cubic magnesium hexafluorostannate (MgSnF6) (Fm-3m) / LDA / bulk modulus K: 88 GPa
Sc4AlSnN2 (P-6m2) / r²SCAN / bulk modulus K: 115 GPa
hexagonal LaCuAl (P-62m) / r²SCAN / bulk modulus K: 62 GPa
monoclinic ScInCl4Br2 (C2) / PET-OMAD-S+D3(BJ) (machine-learned potential) / bulk modulus K: 18 GPa
monoclinic WO2(SeO3) (Cc) / r²SCAN / bulk modulus K: 50 GPa
tetragonal Cu9Hg2Ge (P4/mmm) / MACE-MPA-0 (machine-learned potential) / bulk modulus K: 114 GPa
orthorhombic copper antimony ditelluride (CuSbTe2) (Pnma) / r²SCAN+rVV10 / bulk modulus K: 41 GPa
Y2CoIr2Rh (C2/m) / HSE06 / bulk modulus K: 185 GPa
orthorhombic MnPt8 (Immm) / r²SCAN / bulk modulus K: 251 GPa
rhombohedral MgCr2SnSe6 (R3) / r²SCAN / bulk modulus K: 72 GPa
tetragonal Li2CaSiS4 (I-42m) / r²SCAN+rVV10 / bulk modulus K: 50 GPa
rhombohedral yttrium oxyfluoride / r²SCAN / bulk modulus K: 146 GPa
monoclinic Bi23MoSe30S6 (Cm) / r²SCAN+rVV10 / bulk modulus K: 28 GPa
Cr2TiS4 (Cm) / r²SCAN / bulk modulus K: 72 GPa
tetragonal ordered Hg0.5Zn0.5Te (I-42d) / r²SCAN+rVV10 / bulk modulus K: 48 GPa
rhombohedral BaPb3 (R-3m) / r²SCAN / bulk modulus K: 32 GPa